Calculated properties

crystal, space group, case, method, remark, result
tetragonal AlZnPdNi, P4mm, -, r2SCAN meta-GGA, -, average Bader volume of Ni 15.3 Å³; average Bader volume of Pd 18.7 Å³; average Bader volume of Zn 11.6 Å³; average Bader volume of Al 5.8 Å³
La5Ir3Ga2, I213, -, r2SCAN meta-GGA, -, "lightness in the CIE L*a*b* color space 74; CIELAB a* 1; b* value -3; CIE 1976 a,b chroma 3"
rhombohedral Y8C3Se4S, R-3m, -, r2SCAN meta-GGA, "metallic, and in good metals electrons carry most of the heat", "bulk/shear modulus ratio 1.42; longitudinal sound velocity vL 5.92 km/s; transverse sound velocity 3.56 km/s; average sound velocity 3.94 km/s; Debye temperature (ΘD) 427 K; κph,min 0.96 W m-1 K-1"
monoclinic CaTa2O21P6, C2/m, substitutional La impurity at the Ca site (LaCa), r2SCAN with HSE06 band edges, further charges may be stable, ZPL (h⁺ capture at q = 0) 3.85 eV; relaxation energy for hole capture in charge state 0 0.85 eV; mean phonon energy ħω for hole capture at q = 0 123 meV; lower limit of the Huang-Rhys parameter for hole capture at q = 0 6.9; crossing-point barrier for nonradiative multiphonon hole capture by the center in charge state 0 2.64 eV; luminescence peak if a centre of charge 0 captures a hole radiatively 3.00 eV